Task: estimate the DFT-r2SCAN result for ZnTe6O13 in R-3, No. 148.
Answer: electronic permittivity 4.90, ionic permittivity 21.3, refractive index 2.21, birefringence 0.131, reflectance below the gap 0.143 and electronic polarisability 38.8 Å³ per formula unit

Task: estimate the DFT-PBEsol result for V2TiSiC4 in P3m1, No. 156 (+2.25% uniaxial deformation along [0001]).
Answer: density of states within about 0.2 eV of the Fermi level 0.543 states/eV per atom, energy relative to the unstrained cell 4.179 meV/atom and uniaxial stress, positive in tension 5.316 GPa

Task: estimate the HSE12s result for a (100) slab of Al5NP3As in Imm2, No. 44 (3.8 Å thick film).
Answer: theoretical band gap 1.94 eV

Task: estimate the DFT-r2SCAN result for Ni2RhPtSi2 in P4mm, No. 99.
Answer: resistivity times mean free path along worst axis 16.1 ×10⁻¹⁶ Ω m²

Q: What does DFT-r2SCAN give for a disordered solid solution of Cr1.5Nb1.5B4 in Immm, No. 71?
A: The mean sizes of spin moments in atomic spheres (Cr) is 1.76 μB.

Q: What does r²SCAN and r²SCAN+rVV10 give for GaS in P-6m2 (remark: signs depend on the cell's orientation)?
A: The Pockels coefficient (r22) is 1.88 pm/V.

Q: What does r²SCAN+rVV10 give for BaAg2InTe4 in I-42m, No. 121 (remark: metallic, and in good metals electrons carry most of the heat)?
A: The bulk over shear modulus is 2.55, the longitudinal sound speed is 3.05 km/s, the transverse sound speed is 1.55 km/s, the mean sound speed is 1.73 km/s, the Debye temperature is 162 K and the minimum lattice thermal conductivity is 0.34 W/(m K).

Q: What does DFT-PBEsol give for cubic spinel ZnGa2O4 (-1.5% uniaxial deformation along [110])?
A: The volume is 10.3 Å³/atom.